DFT results

compound	space group	theory	result
rhombohedral GeSe	#166	rVV10	unit cell volume (hexagonal axes, 12 atoms) 302.9 Å³; volume per atom 25.24 Å³
monoclinic PdTa2S2Se4	#8	PBE+D3(BJ)	unit cell volume (Z = 2) 367.3 Å³
cubic Na3SbS4	#217	r²SCAN	unit cell volume (Z = 2) 367.8 Å³
tetragonal Au2CdI4	#111	PET-OMat-S (machine-learned potential)	unit cell volume 272.2 Å³; number of formula units Z 1
tetragonal Ca3FeO4F	#140	PBE+U	unit cell volume 466.9 Å³; number of atoms in the cell 36
monoclinic KCuPuBr5	#15	r2SCAN+U	unit cell volume (Z = 4) 1103 Å³
SrPtPdO6	P312	r2SCAN+rVV10	unit cell volume 123.8 Å³; number of atoms in the cell 9; volume per atom 13.75 Å³
tetragonal CsPbCl2Br	#127	HSE06	unit cell volume (10 atoms) 375.0 Å³
rhombohedral ZnCN2	#166	r²SCAN	unit cell volume (hexagonal axes) 127.1 Å³; number of formula units Z 3; volume per atom 10.59 Å³
hexagonal Ni6CoPt	#187	BEEF-vdW	unit cell volume (8 atoms) 94.27 Å³
tetragonal Pb2OSe	#122	PBE0	unit cell volume (Z = 4) 468.9 Å³
Al3P2Sb	P-4m2	r²SCAN	unit cell volume 278.7 Å³; number of atoms in the cell 12; volume per atom 23.23 Å³